r²SCAN+rVV10 run on CsMnFeTe3 (space group C2/m) finished: total magnetic moment per formula unit = 0.00 μB
r²SCAN+U run on Ac6NpO12 (space group R-3, rhombohedral) finished: total spin moment = 1.00 μB/formula unit
DFT (r2SCAN) run on Mg2FeGaO5 (space group Ima2, orthorhombic) finished: magnetic moment = 0.00 μB/formula unit
DFT (r2SCAN) run on SrMg5Ge2 (space group Immm) finished: net magnetisation = 0.00 μB per formula unit
DFT (r2SCAN) run on RbMgInF6 (space group F-43m, cubic) finished: net moment per formula unit = 0.00 μB
r²SCAN+U run on Na2Mn2Fe(PO4)3 (space group C2, monoclinic) finished: magnetic moment = 5.0 μB/formula unit
DFT (r2SCAN) run on GdICl2 (space group P2_1/m, monoclinic) (remark: the magnetic order is undecided) finished: magnetic moment = 7.0 μB per formula unit
DFT (r2SCAN) run on GdTaB4 (space group P6/mmm, hexagonal) finished: total spin moment = 0.00 μB per formula unit
r²SCAN+D4 run on As2O3 (space group P212121) finished: net moment = 0.00 μB/formula unit
DFT (r2SCAN) run on LaMnNi3Pd (space group P63/mmc) finished: net magnetisation = 5.07 μB per formula unit
DFT (r2SCAN) run on YbNbO4 (space group C2/c, monoclinic) (remark: the magnetic order is undecided) finished: magnetic moment per formula unit = 1.00 μB
DFT (r2SCAN) run on ScIr2In (space group P4/mmm) finished: net moment per formula unit = 0.00 μB
r²SCANh run on CdGa4As4S (space group R3m, rhombohedral) finished: magnetic moment = 0.00 μB per formula unit
DFT (r2SCAN) run on NiP4 (space group P2_1/c, monoclinic) finished: total magnetic moment = 0.00 μB/formula unit
r²SCAN+rVV10 run on La2Co4SbAs3 (space group Amm2) (remark: another spin order may be lower) finished: net moment = 3.87 μB/formula unit
DFT (r2SCAN) run on YFe2Al2B (space group P4/mmm, tetragonal) finished: total spin moment = 0.00 μB per formula unit
DFT (r2SCAN) run on CsRbPtP2 (space group Cmcm) finished: net magnetic moment = 0.00 μB/formula unit
DFT (r2SCAN) run on Al2Si2O7 (space group P-1, triclinic) finished: magnetic moment per formula unit = 0.00 μB
DFT (r2SCAN) run on NaCa2Ru3O9 (space group P-3c1) (remark: the magnetic order is undecided) finished: net magnetic moment = 7.00 μB/formula unit
r²SCAN+D4 run on C14 ScMn2 finished: magnetic moment = 0.07 μB/formula unit
r²SCAN+rVV10 run on NaCaSb (space group F-43m, cubic) finished: total magnetic moment = 0.00 μB/formula unit
DFT (r2SCAN) run on Y2MgPdO5 (space group P2/c, monoclinic) finished: net magnetic moment = 0.00 μB per formula unit
r²SCAN+rVV10 run on La2Ru2Br (space group P-6m2, hexagonal) (remark: the magnetic order is undecided) finished: total spin moment = 1.31 μB/formula unit
DFT (PBEsol) run on CsNaMnH6 (space group F-43m, cubic) (remark: another spin order may be lower) finished: net magnetic moment = 3.00 μB per formula unit